LiNbO3 in P63 | HSE06 | static relative permittivity: 28.3 [expt.: LiNbO3 (R3c): static permittivity = 28 (single crystal, 298 K, component along modulating field)]
NaAu (sodium auride) in Fm-3m | HSE06 | static relative permittivity: 11.3
wurtzite gallium phosphide | r²SCAN+D3(BJ)-ATM | static relative permittivity: 11.0 [expt.: GaP (zincblende, F-43m): static permittivity = 11.1 (298 K)]
SrP3 in C2/m | r2SCAN | static relative permittivity: 14.7
CuRb2Cs3Sb2 in R-3m | r2SCAN | static relative permittivity: 12.6
CdAsP in I212121 | r2SCAN | static relative permittivity: 15.6
Au2InAsS4 in P1, 2 GPa | PBEsol (remark: doubtful) | static relative permittivity: 18.7
Th2FeS5 in C2/c | r²SCAN and HSE06 | static relative permittivity: 22.5
NdAsO4 in P21/c | r2SCAN | static relative permittivity: 12.0
Li2IBr in I-42d | PBEsol | static relative permittivity: 5.0
Ba4SeS2Te in Pmmm | r²SCAN+D3(BJ)-ATM | static relative permittivity: 15.4
Be2Hg2SeS3 in Pm | PBEsol (remark: doubtful) | static relative permittivity: 13.3
Ir2Ba5O9 in P321 | r2SCAN | static relative permittivity: 18.4
MnY2Te4 in Fd-3m | r²SCAN+rVV10 and PBEsol+U | static relative permittivity: 14.8
Sc2MoO6 in P42/mnm | r2SCAN | static relative permittivity: 52.4
In2O3 in P-421c | PBEsol (remark: doubtful) | static relative permittivity: 11.2